1. hcp gold: HSE12s (remark: doubtful: it includes the strain energy of another functional's geometry) energy relative to the face-centred cubic (fcc) structure 12.76 meV per atom